Computed values

We ran HSE06 hybrid DFT on ordered Zr0.25Ti0.75O2 in Pc and found that its static relative permittivity is 43.3.
We ran r²SCAN and HSE06 on spinel manganese thiochromite and found that its static relative permittivity is 10.0.
When BiTaF8 in P21/m is calculated with r²SCAN and r²SCAN+rVV10, the static relative permittivity is 12.4.
When ordered Sr0.5Ca0.5O in R-3m is calculated with r2SCAN meta-GGA, the static relative permittivity is 15.8.
We ran r²SCAN+U and HSE06 on Cs2NaMnF6 (cesium sodium manganese fluoride) in I4/mmm and found that its static relative permittivity is 6.7.
We ran DFT (PBEsol) on Na2LiAg3C6 (sodium lithium silver carbide) in R32 and found that its static relative permittivity is 5.4.
We ran r2SCAN meta-GGA on ordered inverse spinel magnesium gallium oxide in P4122 and found that its static relative permittivity is 9.6. Experiment gives MgGa2O4 (spinel, Fd-3m) a static permittivity of 11.7.
We ran r²SCAN+U and HSE06 on BaTm2NiO5 in Pnma and found that its static relative permittivity is 16.3.
We ran r²SCAN+U and HSE06 on CuMg14NiO16 (copper magnesium nickel oxide) in P4/mmm and found that its static relative permittivity is 10.0.
When Ba6TeSe5 in C2/m is calculated with r²SCAN and r²SCAN+rVV10, the static relative permittivity is 12.1.
We ran r2SCAN meta-GGA on ZnS in P3m1 and found that its static relative permittivity is 8.5. As measured, ZnS (phase not stated) has a static permittivity of 8.3 (300 K).
When Pt2SnSe6 (platinum tin selenide) in C2/m is calculated with r²SCAN and r²SCAN+rVV10, the static relative permittivity is 15.6.
We ran r2SCAN meta-GGA on Fe3Al2Si3 in P-1 and found that its static relative permittivity is 44.2.
We ran r2SCAN meta-GGA on LaPS in Pnma and found that its static relative permittivity is 16.8.
When BaBiCuSe3 (barium bismuth copper selenide) in P21/m is calculated with r²SCAN and r²SCAN+rVV10, the static relative permittivity is 27.2.
When Bi4Nb2O11 (bismuth niobium oxide) in P-1 is calculated with r2SCAN meta-GGA, the static relative permittivity is 84.1.